Within r²SCAN, K2PbF6 (P-3m1) is found to have a heat of formation of -2.6 eV atom⁻¹.
Ti₂O₂N (C2/m) was studied in PBEsol, where its shear modulus of elasticity equals 107 GPa and its elastic modulus equals 274 GPa.
Pd8AlGe2 (C2/m) was studied in r²SCAN, where its interband ε2 averaged over 800–2500 nm equals 35.
Within r²SCAN, Mg₆IrPt₅ (P2/m) is found to have an electronic DOS at the Fermi energy of 0.23 per eV per atom.